First-principles data

copper oxysulfate in Pnnm | HSE | theoretical VBM–CBM gap: 2.9 eV
RbLuSe2 in R-3m | vdW-DF | theoretical VBM–CBM gap: 2.2 eV
HgTe in F-43m | HSE06+D3 | theoretical VBM–CBM gap: 0.0 eV [observed: band gap 0.0 eV (zincblende, 298 K, zero-gap, direct)]
Cs3Rb5S4 in Pm | HSE | theoretical VBM–CBM gap: 2.9 eV
Na3SbTe3 in P213 | HSE | theoretical VBM–CBM gap: 2.1 eV
magnesium hexafluorotitanate in R-3 | HSE | theoretical VBM–CBM gap: 7.0 eV
C2H6Se6 in P2_1/c | PBE0 | theoretical VBM–CBM gap: 1.7 eV
Al2CdSeTe3 in P1, +3% uniaxial strain along [010] | EV93 | theoretical VBM–CBM gap: 2.0 eV
AlB2P2Sb in P3m1, on the lattice of GaB2P2Sb | MS0 | theoretical VBM–CBM gap: 0.9 eV
GaCsSe2 in C2/c | mTASK | theoretical VBM–CBM gap: 4.1 eV
NiPtGe2Si2 in R-3m, -1.2% uniaxial strain along [0001] | optPBE-vdW | theoretical VBM–CBM gap: 0.0 eV
BaPdGa6 in P4/mmm, -1% biaxial strain in the (001) plane | r²SCAN | theoretical VBM–CBM gap: 0.0 eV